With SevenNet-l3i5 (machine-learned potential), we obtain for tetragonal CsLaIrO4 (space group #107) a conventional cell volume of 216.8 Å³ and a number of formula units Z of 2.